Simulation summary

Crystal, Symmetry, Functional, Result
Ga3AlAs3Bi, Amm2, GFN1-xTB (tight binding), unit cell volume 428.3 Å³; number of formula units Z 2
MgPbP2, I-42d, DFT-PBEsol, unit cell volume (Z = 4) 419.5 Å³
Pt2Sb, Pnma, DFT (r2SCAN), unit cell volume (Z = 4) 217.2 Å³
AgBeAs, P6_3/mmc, DFT-PBE, unit cell volume (Z = 2) 101.9 Å³
BaErReN4, P2_1/m, DFT (r2SCAN), unit cell volume 244.3 Å³; number of atoms in the cell 14
Li2CaAg2As2, R-3m, DFT-PBEsol, unit cell volume (hexagonal axes) 381.2 Å³; number of atoms in the cell 21
SrPt2Ge2, I4/mmm, DFT (r2SCAN), unit cell volume 200.9 Å³; number of formula units Z 2
BaMg2P2O8, P-3, DFT (r2SCAN), unit cell volume 199.2 Å³; number of atoms in the cell 13
FeGe3, P-1, DFT-PBEsol, unit cell volume 122.6 Å³; number of atoms in the cell 8
Ga3AlPSb3, Pmm2, r²SCAN50, unit cell volume 206.5 Å³; number of formula units Z 1
PbCdSeTe, R3m, DFT (r2SCAN), unit cell volume (hexagonal axes) 343.8 Å³; number of atoms in the cell 12; volume per atom 28.65 Å³
Y6MnAs2, P-62m, DFT-PBEsol, unit cell volume (Z = 1) 215.8 Å³